C6H4F3N [P212121] | r²SCAN+rVV10 | energy above hull (E_hull): 311 meV/atom | atomisation energy per atom: 4.99 eV/atom | D_calc: 1.75 g/cm^3
LiBiAs₂O₇ [C2, no. 5] | r2SCAN meta-GGA | energy above hull (E_hull): 44 meV/atom | atomisation energy per atom: 4.20 eV/atom | D_calc: 5.40 g/cm^3 | SOC-corrected formation energy: -1.466 eV/atom
MnGa2Br2Cl6 [C2/m] | r²SCAN+U+rVV10 | energy above hull (E_hull): 1 meV/atom | D_calc: 3.12 g/cm^3
Sr₂MnHfO₆ [Fm-3m, no. 225] | r²SCAN+U | energy above hull (E_hull): 0.0 meV/atom | D_calc: 6.82 g/cm^3 | SOC-corrected formation energy: -3.145 eV/atom
K₂SrNb₆F₁₈ [R-3, no. 148] | r2SCAN meta-GGA | energy above hull (E_hull): 0.0 meV/atom | atomisation energy per atom: 5.29 eV/atom | D_calc: 4.35 g/cm^3
La₂PdInO₆ [P2₁/c, no. 14] | r2SCAN meta-GGA | energy above hull (E_hull): 61 meV/atom | atomisation energy per atom: 5.57 eV/atom | D_calc: 7.23 g/cm^3
LiP₄N₇ [C2/c, no. 15] | r2SCAN meta-GGA | energy above hull (E_hull): 0.0 meV/atom | atomisation energy per atom: 4.67 eV/atom | D_calc: 3.06 g/cm^3
Na₂CaRuO₄ [Imma, no. 74] | r2SCAN meta-GGA | energy above hull (E_hull): 25 meV/atom | atomisation energy per atom: 4.67 eV/atom | D_calc: 4.36 g/cm^3
C14H13CuN2O6P [P-1] | r²SCAN+rVV10 | energy above hull (E_hull): 198 meV/atom | atomisation energy per atom: 5.12 eV/atom | D_calc: 1.92 g/cm^3
NaLuCl4 [Pbcn] | r²SCAN+rVV10 | energy above hull (E_hull): 0.0 meV/atom | atomisation energy per atom: 4.30 eV/atom | D_calc: 3.61 g/cm^3
Ba₂BS₆ [P2₁/c, no. 14] | r²SCAN+rVV10 | energy above hull (E_hull): 6 meV/atom | atomisation energy per atom: 4.57 eV/atom | D_calc: 3.51 g/cm^3
Sr₂Ga₂O₅ [Pbca, no. 61] | r2SCAN meta-GGA | energy above hull (E_hull): 0.0 meV/atom | atomisation energy per atom: 5.20 eV/atom | D_calc: 5.08 g/cm^3
La₆CoAg₂N [P2₁/c, no. 14] | r2SCAN meta-GGA | energy above hull (E_hull): 78 meV/atom | atomisation energy per atom: 4.26 eV/atom | D_calc: 6.70 g/cm^3
LuSc₂N₃ [P-3m1, no. 164] | r2SCAN meta-GGA | energy above hull (E_hull): 20 meV/atom | atomisation energy per atom: 6.58 eV/atom | D_calc: 7.07 g/cm^3
Y2SiI2 [R-3m] | r²SCAN+rVV10 | energy above hull (E_hull): 0.0 meV/atom | atomisation energy per atom: 4.63 eV/atom | D_calc: 4.73 g/cm^3 | SOC-corrected formation energy: -1.340 eV/atom
IrAsP [P2₁/c, no. 14] | r2SCAN meta-GGA | energy above hull (E_hull): 0.0 meV/atom | atomisation energy per atom: 5.18 eV/atom | D_calc: 10.02 g/cm^3 | SOC-corrected formation energy: -0.708 eV/atom